First-principles data

[linear response in r²SCAN] tetragonal NiZnGa (P42/mmc, tetragonal): electron-phonon coupling λ in r2SCAN = 0.25